Q: What does r²SCAN+rVV10 give for Ni(IO3)2·4H2O (P21/c)?
A: The depth of the other spin channel's band edge below the valence band maximum is 0.14 eV and the opposite-spin conduction band edge above the CBM is 0.21 eV.

Q: What does r²SCAN+rVV10 give for Y6FeI10 (P-1)?
A: The depth of the other spin channel's band edge below the valence band maximum is 0.36 eV and the opposite-spin conduction band edge above the CBM is 0.58 eV.

Q: What does r2SCAN give for GdBe2B4O8(BO3) (Pna21)?
A: The depth of the other spin channel's band edge below the valence band maximum is 0.00 eV and the opposite-spin conduction band edge above the CBM is 1.12 eV.

Q: What does r²SCAN+U give for K$_{3}$Ca$_{2}$UO$_{6}$ (C2/m)?
A: The depth of the other spin channel's band edge below the valence band maximum is 1.44 eV and the opposite-spin conduction band edge above the CBM is 0.12 eV.